Computed values

We ran r2SCAN+rVV10 on YScSe3 [C2] and found that its energy separation between the two highest valence bands is 0.10 eV.
When BiIn3S4 [Cc] is calculated with r2SCAN+rVV10, the energy separation between the two highest valence bands is 0.06 eV.
We ran r2SCAN on Sr3PbF8 [I4/mmm] and found that its energy separation between the two highest valence bands is 1.59 eV.
When ordered CsBeAs0.5P0.5 [Cm] is calculated with r2SCAN+rVV10, the energy separation between the two highest valence bands is 0.33 eV.
When AuIr(SO4)2 [C2/m] is calculated with r2SCAN, the energy separation between the two highest valence bands is 0.47 eV.
When Cs2NaAsF6 [Fm-3m] is calculated with r2SCAN, the energy separation between the two highest valence bands is 2.43 eV.
When Pm6ZnSi2S14 [P3] is calculated with r2SCAN, the energy separation between the two highest valence bands is 0.01 eV.
We ran r2SCAN+rVV10 on Ba5SrTe6 [C2/m] and found that its energy separation between the two highest valence bands is 0.00 eV.
When Hg2Mo2O7 [P2/c] is calculated with r2SCAN, the energy separation between the two highest valence bands is 0.00 eV.
When RbZnSbCl6 [P312] is calculated with r2SCAN+rVV10, the energy separation between the two highest valence bands is 1.11 eV.
When Th(SO4)(TeO3) [P21/c] is calculated with r2SCAN, the energy separation between the two highest valence bands is 0.00 eV.
We ran r2SCAN+rVV10 on RbYZnS3 [Cmcm] and found that its energy separation between the two highest valence bands is 0.00 eV.
When Cs3ClF6 [Immm] is calculated with r2SCAN, the energy separation between the two highest valence bands is 0.00 eV.
We ran r2SCAN+rVV10 on RbLiTeI6 [P312] and found that its energy separation between the two highest valence bands is 0.00 eV.
We ran r2SCAN+rVV10 on MgGa2Te4 [I-4] and found that its energy separation between the two highest valence bands is 0.00 eV.
When SrSbO3 [P21/c] is calculated with r2SCAN, the energy separation between the two highest valence bands is 0.00 eV.